Computed values

compound  method  remark  computed bandgap (slab calculation) [eV]
amorphous SiO<sub>2</sub>/predominantly crystalline HfO<sub>2</sub> with an oxide layer of 75% tin and 25% calcium  r²SCAN with HSE06's opening  a learned potential made the glass  3.555